Simulation summary

## D022 VAl3 (space group I4/mmm)
revPBE+D3 results
spin moment of V: 0.00 μB